DFT results

Calculations on AlVO(BO₃) [Pnma, No. 62] with r2SCAN+DMFT at 600 K yield a magnetic-ion contribution to the states at the poorer edge of the DMFT gap (0 if there is no gap or a wide band sets it) of 20 %.